Heusler MnCo₂Ge by PBEsol => unit cell volume 180.6 Å³, number of atoms in the cell 16
VRuCoPt (space group Pmmm) by r2SCAN => unit cell volume (Z = 1) 51.50 Å³
trigonal PbZr₂SrBa₂O₉ (space group P3̄m1) by PBEsol => unit cell volume 221.2 Å³, number of atoms in the cell 15
Co3MnSe2S6 (space group R-3) by r2SCAN => unit cell volume (hexagonal axes) 574.2 Å³, number of atoms in the cell 36
2H-CuScO₂ by HSE06 => unit cell volume (Z = 2) 103.0 Å³
rhombohedral Nb₂Ti₂ZrN₅ (space group R3m) by PET-OMAD-S (machine-learned potential) => unit cell volume (hexagonal axes) 308.2 Å³, number of formula units Z 3
zinc-blende GeC (space group F-43m) by r2SCAN+rVV10 => unit cell volume (Z = 4) 94.80 Å³
tetragonal TaKN₂ (space group P4/nmm) by r2SCAN => unit cell volume (8 atoms) 135.6 Å³
monoclinic ordered W₀.₅Mo₀.₅Te₂ (space group Cm) by SevenNet-0+D3(BJ) (machine-learned potential) => unit cell volume 292.3 Å³, number of atoms in the cell 12
monoclinic InPd₄ (space group C2/m) by r2SCAN => unit cell volume 158.9 Å³, number of atoms in the cell 10
Al (space group Fm-3m) by r2SCAN => unit cell volume 63.50 Å³, number of atoms in the cell 4
CrZrTe4 (space group P2/m) by r2SCAN+rVV10 => unit cell volume 171.4 Å³, number of atoms in the cell 6
Bi8GeSi7O28 (space group Cm) by r2SCANh => unit cell volume 1222 Å³, number of formula units Z 2
tetragonal HgNa₂SiS₄ (space group I4̄2m) by PET-OMat-S (machine-learned potential) => unit cell volume 401.9 Å³, number of formula units Z 2
tetragonal Al₂Pt₃Mo (space group P4/mmm) by AM05 => unit cell volume (Z = 1) 86.39 Å³
trigonal Ni₂RhIr₇ (space group P3m1) by HSE06 => unit cell volume 133.7 Å³, number of atoms in the cell 10, volume per atom 13.37 Å³